First-principles data

Formula & Space group & Case & Theory & Result \\
\hline
TaTiO$_{4}$ & P2$_{1}$/c & - & r2SCAN+U & net magnetic moment 0.00 μB/atom \\
Sn$_{2}$Hg$_{3}$Ag$_{4}$Se$_{9}$ & P1 & (010)-oriented surface & r2SCAN & surface energy 0.24 J/m2 \\